{"formula": "ordered Mg0.25Cd0.5Hg0.25Te", "sg": "P-42m", "case": "under an applied pressure of 1 GPa", "xc": "HSE06 hybrid DFT", "(V − V_0)/V_0 [%]": -2.392}